Within DFT-r2SCAN, MoNiIr2 [I4/mmm] is found to have a total magnetic moment per atom of 0.06 Bohr magnetons per atom.
Within HSE12s, NbCoGa2 [P4/mmm] (-2% uniaxial strain along [100]) is found to have a total magnetic moment per atom of 0.43 Bohr magnetons per atom.
Within DFT-r2SCAN, Co4AlIn2Ge [Pmmm] is found to have a total magnetic moment per atom of 0.35 Bohr magnetons per atom.
HfVMn [No. 38] was studied in DFT-r2SCAN, where its total magnetic moment per atom equals 0.00 Bohr magnetons per atom.
Within DFT-r2SCAN, kesterite Cu<sub>2</sub>ZnSnS<sub>4</sub> is found to have a total magnetic moment per atom of 0.00 Bohr magnetons per atom.
Within DFT-r2SCAN, ZrFe<sub>2</sub>CP [No. 63] is found to have a total magnetic moment per atom of 0.00 Bohr magnetons per atom.
Within DFT-HSE06, CaMnFeGe<sub>2</sub> [No. 119] is found to have a total magnetic moment per atom of 1.27 Bohr magnetons per atom.
MgFeTiO<sub>4</sub> [No. 76] was studied in r2SCAN+U, where its total magnetic moment per atom equals 0.00 Bohr magnetons per atom.
Within r2SCAN+rVV10, C<sub>14</sub>H<sub>38</sub>N<sub>4</sub>NiO<sub>10</sub> [No. 2] is found to have a total magnetic moment per atom of 0.03 Bohr magnetons per atom.
2H-SnS<sub>2</sub> was studied in r2SCAN+rVV10, where its total magnetic moment per atom equals 0.00 Bohr magnetons per atom.
Bi<sub>4</sub>Te<sub>3</sub>S<sub>3</sub> [No. 160] was studied in r2SCAN+D4, where its total magnetic moment per atom equals 0.00 Bohr magnetons per atom.
Within DFT-r2SCAN, Zn<sub>2</sub>Fe<sub>2</sub>OTe<sub>3</sub> [No. 115] is found to have a total magnetic moment per atom of 0.00 Bohr magnetons per atom.
Hf<sub>2</sub>Nb<sub>3</sub>Cu<sub>2</sub> [No. 129] was studied in DFT-r2SCAN, where its total magnetic moment per atom equals 0.00 Bohr magnetons per atom.
Within DFT-r2SCAN, Zr<sub>3</sub>GeAs<sub>5</sub> [No. 6] is found to have a total magnetic moment per atom of 0.00 Bohr magnetons per atom.
Bi2ZnNiO6 [P21/c] was studied in r2SCAN+U, where its total magnetic moment per atom equals 0.00 Bohr magnetons per atom.
Within DFT-HSE06, RbTmW2O8 [P-1] (remark: 4f moments left out) is found to have a total magnetic moment per atom of 0.00 Bohr magnetons per atom.